CuCeSrTe3 (Cmcm) was studied in r2SCAN+rVV10, where its unit cell volume (24 atoms) equals 746.4 Å³. Within PET-OMat-S (machine-learned potential), Mo3MnV4 (Im-3m) is found to have a unit cell volume (16 atoms) of 222.3 Å³. Within DFT (r2SCAN), SnZr2O2 (I4/mmm) is found to have a unit cell volume (10 atoms) of 159.8 Å³. Zn6S2Te3Se (P1) was studied in hybrid DFT (HSE06), where its unit cell volume (Z = 1) equals 296.5 Å³. Within DFT (r2SCAN), Al2Tb2Si3 (R-3m) is found to have a unit cell volume (hexagonal axes, Z = 3) of 451.9 Å³. Pb3HgSe2Te2 (Cmmm) was studied in MACE-MPA-0 (machine-learned potential), where its unit cell volume equals 507.7 Å³ and its number of formula units Z equals 2. Ru2Si (P-62m) was studied in DFT-PBEsol, where its unit cell volume (Z = 3) equals 119.2 Å³. Within DFT-PBEsol, molybdenum trisulphide (P63) is found to have a unit cell volume (Z = 2) of 160.0 Å³. half-Heusler RhHfAs (F-43m) was studied in DFT-PBE, where its unit cell volume equals 225.4 Å³, its number of formula units Z equals 4 and its volume per atom equals 18.78 Å³. TiCu4Al3 (I4/mmm) was studied in rVV10, where its unit cell volume equals 221.2 Å³, its number of atoms in the cell equals 16 and its volume per atom equals 13.82 Å³. Within r2SCAN+U, MgCu3Si4O12 (Pmc21) is found to have a unit cell volume (Z = 2) of 471.2 Å³ and a volume per atom of 11.78 Å³. In2WO7 (P21/c) was studied in r2SCAN+rVV10, where its unit cell volume equals 468.0 Å³ and its number of formula units Z equals 4.